Simulation summary

Crystal & Space group & Case & Functional & Result & experimental value \\
\hline
Cr3C2 & Pnma, no. 62 & - & RPBE & formation energy -0.06 eV per atom & formation enthalpy = -87.8 kJ/mol (orthorhombic, 298 K) \\
MnCu14Sn & P4/mmm, no. 123 & - & optB88-vdW & density of states within about 0.4 eV of the Fermi level 0.377 states/eV per atom; spin polarisation near the Fermi level -20.04 %; largest spin moment on one atom 3.651 μB & - \\
Sr4Sn4O11 & Pm & - & r2SCAN & elastic constant (C44) 78.2 GPa; elastic constant (C55) 65.2 GPa; elastic constant (C66) 68.4 GPa; elastic constant (C15) 0.0 GPa; elastic constant (C25) -8.2 GPa; elastic constant (C35) -1.3 GPa & - \\
SrRh4In2Ge4 & I-42m, no. 121 & - & r2SCAN & mean Bader charge (Sr) 1.39 e; mean Bader charge (Rh) -0.74 e; mean Bader charge (In) 0.54 e; mean Bader charge (Ge) 0.13 e & - \\
TlCdRhCl6 & P312, no. 149 & under biaxial strain of -0.5% in the (10-10) plane & PBEsol & theoretical band gap 1.51 eV & - \\
Mg4B6O12Se & I-43m, no. 217 & - & r2SCAN & largest longitudinal e 0.55 C/m²; largest longitudinal d 3.2 pC/N; largest shear d 5.5 pC/N; size of hydrostatic d 0.0 pC/N; largest longitudinal g 42.5 mV m/N; largest thickness coupling k2 1.4 % & - \\
Y4Ag3Al & P4/mmm, no. 123 & - & r2SCAN & permittivity at 633 nm (ε1) -3.7; permittivity at 633 nm (ε2) 14 & - \\
Bi6SbO12 & R-3, no. 148 & - & r2SCAN & resistivity times mean free path along worst axis 55.1 ×10⁻¹⁶ Ω m² & - \\